DFT results

## SnSi<sub>5</sub> (I-4m2, no. 119)
PET-OMAD-S (machine-learned potential) results
unit cell volume (12 atoms): 265.3 Å³

## CsHSe (R3m, no. 160)
LDA results
remark: doubtful: it relaxed to a cell whose proportions differ from the given one's by over 8%
unit cell volume (hexagonal axes, Z = 3): 263.1 Å³

## Ti<sub>2</sub>AuC MAX phase
r2SCAN results
unit cell volume (8 atoms): 110.7 Å³
volume per atom: 13.84 Å³

## In<sub>2</sub>MnSnS<sub>4</sub> (I-42m, no. 121)
r2SCANh results
unit cell volume (Z = 2): 399.4 Å³
volume per atom: 24.96 Å³

## PbSnS<sub>2</sub> (C2/m, no. 12)
HSEsol results
unit cell volume (16 atoms): 394.7 Å³
volume per atom: 24.67 Å³

## ferruccite (NaBF4) (Cmcm)
revTPSS results
unit cell volume: 307.2 Å³
number of formula units Z: 4

## BaSrTi<sub>2</sub>O<sub>6</sub> (Fm-3m, no. 225)
PBEsol results
unit cell volume (40 atoms): 490.2 Å³

## Ca6Sn2NF (Fm-3m)
mBEEF results
unit cell volume (40 atoms): 964.1 Å³
volume per atom: 24.10 Å³